| crystal | symmetry | functional | remark | result |
|---|---|---|---|---|
| Ti3Ni2RhGa3 | P-62m | r2SCAN meta-GGA | - | magnetic transition temperature (MFA) 88 K; θ$_{CW}$ 88 K |
| Cmcm ZrGe2(010) on Pnma BaCO3(101) | - | r2SCAN+rVV10 | this method failed a lab check: work of separation | work of separation 0.79 J/m^2 |